DFT results

| crystal | symmetry | functional | linear-in-k spin-splitting parameter of the conduction band edge from HSE06 [eV Å] | relative weight of the Rashba component in the HSE06 conduction-band-edge spin texture [%] | valence-band-edge valley splitting calculated with HSE06 [meV] | HSE06+SOC band gap indirectness (E_dir − Eg) [eV] |
|---|---|---|---|---|---|---|
| beta-HgS | F-43m | HSE06 with spin-orbit coupling | 0.00 | 0.00 | 0.000 | 0.00 |